Simulation summary

When LaCoSn2 in Cmcm, No. 63 is calculated with r²SCAN, the total magnetic moment per formula unit is 0.00 μB.
When Sr23BeHf4O32 in Cmmm is calculated with r²SCAN, the total magnetic moment per formula unit is 0.00 μB.